formula; symmetry; method; result; experiment
CrZrSnO₆; P4₂nm; HSE; maximum absolute local magnetic moment on Cr (atomic-sphere integration) 1.74 μ_B; -
KMnSn₂Cl₈; P1̄; HSE; maximum absolute local magnetic moment on Mn (atomic-sphere integration) 3.74 μ_B; -
Ba2AlSnS5; Cmc21; HSE; "maximum absolute local magnetic moment on Sn (atomic-sphere integration) 0.17 μ_B; maximum absolute local magnetic moment on S (atomic-sphere integration) 0.16 μ_B"; -
K₄Cu₃Br₁₀; I4/mmm; HSE; "maximum absolute local magnetic moment on Cu (atomic-sphere integration) 0.39 μ_B; maximum absolute local magnetic moment on Br (atomic-sphere integration) 0.11 μ_B"; -
Rb₂LiRuF₆; Fm3̄m; HSE; maximum absolute local magnetic moment on Ru (atomic-sphere integration) 0.65 μ_B; -
perovskite CaRhO₃; -; HSE; "maximum absolute local magnetic moment on Rh (atomic-sphere integration) 0.54 μ_B; maximum absolute local magnetic moment on O (atomic-sphere integration) 0.12 μ_B"; -
MgAlCrO₄ spinel; Imma; HSE; maximum absolute local magnetic moment on Cr (atomic-sphere integration) 2.46 μ_B; -
C₁₀H₁₈Cu₃N₄O₁₆P₄; P1̄; HSE; maximum absolute local magnetic moment on Cu (atomic-sphere integration) 0.79 μ_B; -
Mg2MnTa2O8; C2/c; HSE; maximum absolute local magnetic moment on Mn (atomic-sphere integration) 4.23 μ_B; -
Li₄CrGeO₆; C2; HSE; maximum absolute local magnetic moment on Cr (atomic-sphere integration) 1.68 μ_B; -
SrTi₃(BO₃)₄; C2; HSE; maximum absolute local magnetic moment on Ti (atomic-sphere integration) 0.68 μ_B; -
RbNiScF₆; Imma; HSE; maximum absolute local magnetic moment on Ni (atomic-sphere integration) 1.75 μ_B; -
NaUF₆; Fm3̄m; HSE; maximum absolute local magnetic moment on U (atomic-sphere integration) 0.86 μ_B; -
MnF5; Pnma; HSE; maximum absolute local magnetic moment on Mn (atomic-sphere integration) 1.81 μ_B; -
Ba2FeF6; Cmce; HSE; maximum absolute local magnetic moment on Fe (atomic-sphere integration) 3.45 μ_B; Ba2FeF6 (I4/mmm): ordered moment = 3.46 μB (for Fe, 4.2 K)
V(SO₄)F; P1̄; HSE; maximum absolute local magnetic moment on V (atomic-sphere integration) 1.54 μ_B; -
MnS₃O₉; Cc; HSE; maximum absolute local magnetic moment on Mn (atomic-sphere integration) 4.24 μ_B; -
KFeF₃; Cmmm; HSE; maximum absolute local magnetic moment on Fe (atomic-sphere integration) 3.47 μ_B; KFeF3 (perovskite, Pm-3m): ordered moment = 4.4 μB (for Fe, neutron diffraction)